crystal  space group  case  theory  remark  result
ZrSnO3  R-3  -  r²SCAN+rVV10  -  mean on-site force constant Φ_ii of Zr 357 N/m; mean on-site force constant Φ_ii of Sn 159 N/m; mean on-site force constant Φ_ii of O 175 N/m
Ba2Rh3Bi4  Fmmm  -  r²SCAN+rVV10  -  calculated band gap in the presence of spin-orbit coupling 0.00 eV
Ba3CaGe2O6  P-3m1  holes  r²SCAN + spin-orbit coupling  -  thermopower at 300 K for a doping level of 1e+18 cm⁻³ 511 μV K⁻¹; thermopower at 300 K for a doping level of 1e+19 cm⁻³ 315 μV K⁻¹; thermopower at 300 K for a doping level of 1e+20 cm⁻³ 140 μV K⁻¹; thermopower at 300 K for a doping level of 1e+21 cm⁻³ 41 μV K⁻¹
Ta2GaC  R3m  -  PBEsol  -  lowest optical phonon frequency at Γ (imaginary shown as negative) 110.2 cm-1
Sr2Au4Sn3Sb  P-4m2  -  r2SCAN  -  mean Sr Bader volume 20.6 Å3; mean Au Bader volume 28.2 Å3; mean Sn Bader volume 24.3 Å3; mean Sb Bader volume 27.8 Å3
HfZrSi  P-62m  -  r2SCAN  -  bulk modulus B_0 139 GPa
CmZnAl3  I4mm  -  r2SCAN  -  calculated band gap in the presence of spin-orbit coupling 0.00 eV
CaY2Mg  P4/mmm  -  r2SCAN  -  L* value 80; CIELAB a* (+ red, − green) 1; b* (CIELAB color) 2; chroma in the CIE L*a*b* colour space 2
TiMn2Se6  P-3m1  -  PBEsol+DMFT  -  largest screened d-shell local moment in the paramagnetic phase 3.076 μ_B; largest instantaneous d-electron local moment 3.324 μ_B
Rb3Ce2TbS6  C2/m  -  r²SCAN+rVV10 shifted to the HSE06 gap  -  refractive index at 589 nm normal to the ab plane 1.98; RI at 589 nm (along b) 2.09; n (E ∥ a, λ = 589 nm) 2.09
MgNb2O6  Pbcn  H_{i}  HSE06  -  zero-phonon line (ZPL) for hole capture at q = 0 4.11 eV; reorganization energy for hole capture by the q = 0 defect 1.03 eV; mean energy of the phonons coupled to hole capture by a centre of charge 0 88 meV; HR factor S, lower limit (h⁺ capture, charge state 0) 11.7; classical barrier ΔE_b for non-radiative hole capture in the 0 charge state 2.30 eV; emission peak energy for radiative hole capture in charge state 0 3.08 eV
Mn2AuCuN  P4/mmm  -  WC  -  DOS near E_F (about ±0.4 eV) 0.575 states/eV per atom; largest atomic spin magnetic moment 2.936 μ_B; spin-orbit-induced magnetic anisotropy energy (positive for an easy axis) -0.024 meV per atom; uniaxial magnetocrystalline anisotropy constant K_u (positive for easy axis) -0.323 MJ/m³; orbital magnetic moment μ_L of the most magnetic species 0.001 μ_B
Sr2MnTe2F2  P-4m2  -  r2SCAN  -  mean atomic volume 24.6 Å3/atom
Lu2O3  Ia-3  F_{O}  DD-RSH-CAM  further charges may be stable  photoluminescence linewidth at 300 K for recombination of a valence-band hole with the defect in charge state 0 0.70 eV
Mo3Hf2Ta3C8  P2/m  -  MACE-MPA-0 (machine-learned potential)  -  bulk modulus B_0 342 GPa
BaLuO6Br  P312  external pressure of 6 GPa  r2SCAN  -  lowest optical phonon frequency at Γ (imaginary shown as negative) -67.64 cm-1; ε_∞ (isotropic average) 3.651; static refractive index n(0) averaged over directions 1.911
Hf2Ta2C3N  Pmmm  -  r²SCAN+SOC  doubtful: it includes the strain energy of another functional's geometry  ΔE_f -1.10 eV/atom
Lu3TaO7  C2221  holes  HSE06 + spin-orbit coupling  -  thermopower at 600 K for a doping level of 1e+18 cm⁻³ 691 μV K⁻¹; thermopower at 600 K for a doping level of 1e+19 cm⁻³ 494 μV K⁻¹; thermopower at 600 K for a doping level of 1e+20 cm⁻³ 301 μV K⁻¹; thermopower at 600 K for a doping level of 1e+21 cm⁻³ 144 μV K⁻¹
Ag (110) deposited on CuInO2 (01-12)  -  -  r²SCAN+rVV10  this method failed a lab check: work of separation  ideal work of separation 1.19 J/m^2
antiperovskite Mn3IrN  -  -  r2SCAN  -  ΔE_f -0.51 eV/atom
ordered In0.25Al0.75As  P-43m  -  r²SCANh, of the electrons alone, at long wavelengths  -  linear birefringence 0.000; refractive index (RI) 2.927
GaB2N2P  P3m1  -  LDA  -  mean atomic volume 10.4 Å3/atom
I41/amd Sn(100) on Cmce BaSiN2(010)  -  -  r²SCAN+rVV10 with HSE06 band edges  this method failed a lab check: a barrier's change between two metals on one substrate  electron Schottky barrier 3.67 eV; hole Schottky barrier 0.466 eV
IrSbS4  C2/m  electrons  HSE06 + spin-orbit coupling  -  thermopower at 600 K for a doping level of 1e+18 cm⁻³ -688 μV K⁻¹; thermopower at 600 K for a doping level of 1e+19 cm⁻³ -491 μV K⁻¹; thermopower at 600 K for a doping level of 1e+20 cm⁻³ -307 μV K⁻¹; thermopower at 600 K for a doping level of 1e+21 cm⁻³ -154 μV K⁻¹